Simulation summary

r2SCAN with HSE06 band edges gives Mg-site Mn in double perovskite Sr$_{2}$MgMoO$_{6}$ [I4/m] an unpaired-spin count for q = +4 of 3, an unpaired-spin count for q = +2 of 3, an unpaired-spin count for q = +1 of 4 and an unpaired-spin count for q = 0 of 5.

r2SCAN+rVV10 with HSE06 band edges predicts that Se vacancy in Ag2CdSiTeSe3 [Cm] (site 2a at 0.85 0 0.7) has an unpaired-spin count for q = 0 of 0.00 and an unpaired-spin count for q = -1 of 1.

r2SCAN+rVV10 with HSE06 band edges gives a N vacancy defect in triclinic C$_{17}$H$_{16}$N$_{2}$ [P$\bar{1}$] (site 2i at 0.17 0.87 0.19) an unpaired-spin count for q = +1 of 0.00, an unpaired-spin count for q = 0 of 1 and an unpaired-spin count for q = -1 of 0.00.

r2SCAN with HSE06 band edges gives Hf vacancy in Hf2ON2 [I4/mmm] (remark: further charges may be stable) an unpaired-spin count for q = +4 of 0.00, an unpaired-spin count for q = +2 of 0.00, an unpaired-spin count for q = -3 of 1 and an unpaired-spin count for q = -4 of 0.00.

r2SCAN+rVV10 with HSE06 band edges gives Ti on Bi's site in BiSbTe3 [P2/m] an unpaired-spin count for q = +1 of 0.00 and an unpaired-spin count for q = 0 of 1.

r2SCAN with HSE06 band edges gives interstitial O in MgZnO2 [P3m1] (remark: further charges may be stable) an unpaired-spin count for q = +1 of 1, an unpaired-spin count for q = 0 of 0.00 and an unpaired-spin count for q = -2 of 0.00.

r2SCAN with HSE06 band edges predicts that Ca-site La in two-layer pseudowollastonite (CaSiO$_{3}$) (site 8f at 0.09 0.24 0.5) (remark: further charges may be stable) has an unpaired-spin count for q = +1 of 0.00 and an unpaired-spin count for q = 0 of 1.

r2SCAN+rVV10 with HSE06 band edges predicts that Nb-site Co in cubic Au$_{3}$NbTe$_{4}$ [P$\bar{4}$3m] has an unpaired-spin count for q = -1 of 5 and an unpaired-spin count for q = -3 of 3.

r2SCAN with HSE06 band edges predicts that Y-site vanadium in orthorhombic YSi$_{3}$N$_{5}$ [P2$_{1}$2$_{1}$2$_{1}$] (remark: further charges may be stable) has an unpaired-spin count for q = +2 of 2, an unpaired-spin count for q = +1 of 1, an unpaired-spin count for q = 0 of 2, an unpaired-spin count for q = -1 of 3 and an unpaired-spin count for q = -2 of 4.

r2SCAN with HSE06 band edges predicts that N on O's site in La2TiO5 [Pnma] (site 4c at 0.26 0.25 0.38) has an unpaired-spin count for q = +3 of 0.00, an unpaired-spin count for q = +2 of 1, an unpaired-spin count for q = +1 of 0.00, an unpaired-spin count for q = 0 of 1 and an unpaired-spin count for q = -1 of 0.00.

r2SCAN with HSE06 band edges predicts that a Ga vacancy defect in CuAu-ordered GaAs$_{0.5}$P$_{0.5}$ has an unpaired-spin count for q = +1 of 0.00, an unpaired-spin count for q = -1 of 0.00, an unpaired-spin count for q = -2 of 1 and an unpaired-spin count for q = -3 of 0.00.

r2SCAN+rVV10 with HSE06 band edges predicts that Sr on In's site in SrIn2Se4 [Fddd] (site 32h at 0.09 0.0 0.95) (remark: further charges may be stable) has an unpaired-spin count for q = 0 of 1 and an unpaired-spin count for q = -1 of 0.00.

r2SCAN with HSE06 band edges predicts that an Ag vacancy defect in thenardite-type Ag$_{2}$SO$_{4}$ (remark: further charges may be stable) has an unpaired-spin count for q = 0 of 1 and an unpaired-spin count for q = -1 of 0.00.

r2SCAN with HSE06 band edges predicts that Mg-site Li in orthorhombic Mg$_{2}$InSbN$_{4}$ [Pmn2$_{1}$] (remark: further charges may be stable) has an unpaired-spin count for q = +1 of 0.00, an unpaired-spin count for q = 0 of 1 and an unpaired-spin count for q = -1 of 0.00.

r2SCAN with HSE06 band edges gives a S vacancy defect in orthorhombic Sc$_{2}$SeS$_{2}$ [Immm] (remark: further charges may be stable) an unpaired-spin count for q = +2 of 0.00, an unpaired-spin count for q = +1 of 1 and an unpaired-spin count for q = 0 of 0.00.

r2SCAN with HSE06 band edges predicts that In vacancy in InGa7N8 [Cm] has an unpaired-spin count for q = +3 of 0.00, an unpaired-spin count for q = +1 of 0.00, an unpaired-spin count for q = 0 of 3, an unpaired-spin count for q = -1 of 2, an unpaired-spin count for q = -2 of 1 and an unpaired-spin count for q = -3 of 0.00.

r2SCAN with HSE06 band edges predicts that Sb-site N in half-Heusler VRuSb has an unpaired-spin count for q = +4 of 0.00 and an unpaired-spin count for q = +3 of 1.

r2SCAN with HSE06 band edges gives interstitial Ti in CaTi2O5 [Pbam] (remark: further charges may be stable) an unpaired-spin count for q = +4 of 0.00, an unpaired-spin count for q = +3 of 1 and an unpaired-spin count for q = +2 of 0.00.

r2SCAN with HSE06 band edges predicts that H at an interstitial site in trigonal ordered Ge$_{0.75}$Si$_{0.25}$O$_{2}$ [P3$_{2}$21] has an unpaired-spin count for q = +1 of 0.00, an unpaired-spin count for q = 0 of 1 and an unpaired-spin count for q = -1 of 0.00.

r2SCAN with HSE06 band edges gives Sb-site O in tetragonal Hf$_{2}$ZrPt$_{4}$Sb$_{4}$ [I$\bar{4}$2m] (site 4c at 0 0.5 0) (remark: further charges may be stable) an unpaired-spin count for q = 0 of 1, an unpaired-spin count for q = -1 of 0.00 and an unpaired-spin count for q = -2 of 1.

r2SCAN+rVV10 with HSE06 band edges predicts that S-site P in 2H-SnS$_{2}$ [P$\bar{3}$m1] (remark: further charges may be stable) has an unpaired-spin count for q = +3 of 0.00, an unpaired-spin count for q = +1 of 0.00, an unpaired-spin count for q = 0 of 1 and an unpaired-spin count for q = -1 of 0.00.

r2SCAN with HSE06 band edges gives La-site Zr in monoclinic RbLaW$_{2}$O$_{8}$ [C2/m] (remark: further charges may be stable) an unpaired-spin count for q = +1 of 0.00, an unpaired-spin count for q = 0 of 1 and an unpaired-spin count for q = -1 of 0.00.

r2SCAN with HSE06 band edges gives a P vacancy defect in chalcopyrite-type ZnGeP$_{2}$ (remark: further charges may be stable) an unpaired-spin count for q = 0 of 1 and an unpaired-spin count for q = -1 of 0.00.

r2SCAN+rVV10 with HSE06 band edges gives B vacancy in Na2B12I12 [P-1] (site 2i at 0.31 0.52 0.04) an unpaired-spin count for q = +1 of 0.00, an unpaired-spin count for q = 0 of 1 and an unpaired-spin count for q = -1 of 0.00.